Simulation summary

According to DFT-r2SCAN, MgPt2Ni in No. 123 (spins alternating (001) planes) (remark: doubtful) has an energy relative to the ferromagnetic start of 31.78 meV per Ni atom.